Task: estimate the LAK result for VPtAl [P6₃/mmc, #194] (remark: other calculations of this phase find no net moment).
Answer: magnetic moment per formula unit 2.35 μB

Q: What does r²SCAN+rVV10 give for Ca2IrO5 [Pnma]?
A: The net moment is 0.00 μB/formula unit.

Task: estimate the DFT-r2SCAN result for LiZr2Ta2C3O2 [P3m1].
Answer: magnetic moment per formula unit 0.00 μB

Task: estimate the DFT-HSE06 result for BiCuTe2 [P3m1].
Answer: total magnetic moment 0.00 μB per formula unit

Q: What does r²SCAN+U+rVV10 give for CaVO₃ [P4mm, #99]?
A: The total magnetic moment is 0.00 μB per formula unit.

Task: estimate the r²SCAN+rVV10 result for GdSbTe₃ [Pnma, #62] (remark: the magnetic order is undecided).
Answer: net magnetic moment per f.u. 0.00 Bohr magnetons

Q: What does DFT-HSE06 give for Sr₂CuNiO₃Se [P4/nmm, #129] (remark: another spin order may be lower)?
A: The total spin moment is 1.27 μB/formula unit.

Task: estimate the r²SCAN+D3(BJ) result for Hf₂Ti₂VSe₁₀ [C2/m, #12] (remark: another spin order may be lower).
Answer: net magnetic moment 1.39 μB per formula unit

Task: estimate the DFT-PBE result for CsScRh5As2 [P4/mmm].
Answer: magnetic moment 0.00 μB per formula unit

Q: What does DFT-r2SCAN give for Ca₂YPtO₆ [P2₁/c, #14]?
A: The total spin moment is 1.0 μB per formula unit.

Q: What does DFT-r2SCAN give for Ga2GeO5 [P2/m]?
A: The magnetic moment is 0.00 μB/formula unit.

Task: estimate the r²SCAN+D4 result for Ta₅Se₂ [I4/mmm, #139].
Answer: magnetic moment 0.00 μB per formula unit

Q: What does DFT-r2SCAN give for Ho2NiAl8 [P4/mmm] (remark: 4f moments left out)?
A: The magnetic moment is 0.00 μB per formula unit.

Q: What does DFT-PBE give for MnVC₂ [Amm2, #38] (remark: another spin order may be lower)?
A: The total magnetic moment is 0.66 μB/formula unit.

Q: What does r²SCANh give for LuMoO₄ [P1̄, #2]?
A: The total magnetic moment is 0.00 μB per formula unit.

Q: What does DFT-PBEsol give for Co₆PtNi [Pmm2, #25] (remark: another spin order may be lower)?
A: The magnetic moment per formula unit is 10.78 μB.

Task: estimate the DFT-r2SCAN result for Y₈IrAu₂ [C2/m, #12].
Answer: net moment 0.00 μB/formula unit

Task: estimate the rev-vdW-DF2 result for magnesium germanium arsenide [I4̄2d, #122].
Answer: total spin moment 0.00 μB/formula unit

Task: estimate the DFT-r2SCAN result for MnFe₃PdNi₃ [Imm2, #44] (remark: another spin order may be lower).
Answer: net moment per formula unit 15.17 μB

Q: What does DFT-r2SCAN give for LaIrGeO [P4/nmm, #129]?
A: The total magnetic moment is 0.00 μB/formula unit.

Q: What does DFT-r2SCAN give for Fe12Cu2Al37 [Cm]?
A: The net magnetic moment per f.u. is 0.00 Bohr magnetons.

Task: estimate the DFT-r2SCAN result for CaSn₃O₇ [P1̄, #2].
Answer: net moment 0.00 μB/formula unit

Task: estimate the DFT-r2SCAN result for Mg2Pt [P4/mmm].
Answer: net magnetic moment 0.00 μB per formula unit

Q: What does N12 give for SrLaFe₂O₅ [P4/mmm, #123] (remark: another spin order may be lower)?
A: The net magnetic moment per f.u. is 6.07 Bohr magnetons.

Task: estimate the DFT-r2SCAN result for SrNi₃O₄ [P4/mmm, #123] (remark: another spin order may be lower).
Answer: net magnetic moment 2.44 μB per formula unit

Q: What does rMS-RPBEl give for U2Ir2Ga [P4/mbm]?
A: The total spin moment is 0.47 μB per formula unit.

Task: estimate the DFT-r2SCAN result for ThRu₂P₂ [I4/mmm, #139].
Answer: net moment 0.00 μB/formula unit

Q: What does DFT-r2SCAN give for LiNdO2 [P21/c] (remark: 4f moments left out)?
A: The magnetic moment is 0.00 μB per formula unit.

Task: estimate the PBEsol+SOC result for Cs₂UI₆ [Fm3̄m, #225] (remark: other calculations of this phase find no net moment).
Answer: magnetic moment 1.62 μB per formula unit

Task: estimate the DFT-HSE06 result for FeCrF₆ [P2₁/c, #14].
Answer: total magnetic moment 0.00 μB per formula unit

Task: estimate the r²SCAN+D3 result for (C2HN3Cl2)(Cl2) [P-1].
Answer: net magnetic moment 0.00 μB per formula unit

Task: estimate the DFT-HSE06 result for HfCoCu₄ [F4̄3m, #216] (remark: another spin order may be lower).
Answer: magnetic moment per formula unit 1.63 μB